DFT results

DFT-r2SCAN gives Ba4Nb6O13 (#139) a cell volume V (Z = 2) of 656.4 Å³.

DFT (LDA) predicts that boron monophosphide (BP) (#194) has a cell volume V (4 atoms) of 61.53 Å³ and a volume per atom of 15.38 Å³.

GFN1-xTB (tight binding) predicts that TiPtSe4 (#164) (remark: doubtful: it relaxed to a cell whose proportions differ from the given one's by over 8%) has a cell volume V of 113.4 Å³ and a number of atoms in the cell of 6.

PBE0 predicts that KAgC2 (#123) has a cell volume V of 98.89 Å³ and a number of formula units Z of 1.

r²SCAN+rVV10 predicts that Tl4PbSe3 (#130) has a cell volume V (32 atoms) of 921.3 Å³ and a volume per atom of 28.79 Å³.

SevenNet-0 (machine-learned potential) gives MoMn3Pd12 (#123) a cell volume V (16 atoms) of 245.6 Å³.

MACE-MPA-0 (machine-learned potential) gives ordered PbTe0.25Se0.75 (#221) a cell volume V (8 atoms) of 253.2 Å³.

PBEsol+SOC gives CsZn4P2As (P4/mmm) a cell volume V of 170.6 Å³ and a number of formula units Z of 1.

r²SCAN+SOC predicts that YRu2BP (#63) has a cell volume V of 299.6 Å³, a number of atoms in the cell of 20 and a volume per atom of 14.98 Å³.

DFT-r2SCAN predicts that Pd5GaP (#123) has a cell volume V (7 atoms) of 103.3 Å³.

DFT-PBEsol gives In2Ga3P2Sb3 (Imm2) a cell volume V (20 atoms) of 539.8 Å³.

AM05 gives NiTi (#11) a cell volume V of 53.03 Å³ and a number of formula units Z of 2.

DFT-r2SCAN predicts that Zr3B3N (#166) has a cell volume V (hexagonal axes) of 496.0 Å³ and a number of formula units Z of 6.

DFT-r2SCAN predicts that In3PO4 (#1) has a cell volume V of 139.4 Å³ and a number of atoms in the cell of 8.

PET-OMAD-S+D3(BJ) (machine-learned potential) predicts that tetragonal sodium tantalum oxide has a cell volume V of 116.6 Å³ and a number of atoms in the cell of 10.

DFT-HSE06 predicts that lead sulphide (PbS) (#160) has a cell volume V (hexagonal axes, Z = 9) of 578.3 Å³.

DFT-PBE predicts that SnHfSi2O8 (#5) has a cell volume V of 499.0 Å³ and a number of atoms in the cell of 24.

optB86b-vdW predicts that K2VSbSe2S3 (#11) has a cell volume V (Z = 2) of 518.4 Å³.

r²SCAN+rVV10 gives LaBiOS2 (P4/nmm) a cell volume V of 227.2 Å³ and a number of atoms in the cell of 10.

PET-OMAD-S (machine-learned potential) gives fcc metallic lead a cell volume V (4 atoms) of 120.2 Å³.

DFT-r2SCAN predicts that LiHgRhF6 (#163) has a cell volume V of 230.6 Å³ and a number of atoms in the cell of 18.

DFT-PBE gives AgLi2CuS2 (#187) a cell volume V of 100.8 Å³ and a number of atoms in the cell of 6.

PET-MAD-S 1.6 (machine-learned potential) predicts that TiGe3O8 (#3) has a cell volume V (12 atoms) of 112.9 Å³ and a volume per atom of 9.404 Å³.

HSE06+D3 predicts that In3GaSe3S (Pmc21) has a cell volume V (16 atoms) of 450.7 Å³ and a volume per atom of 28.17 Å³.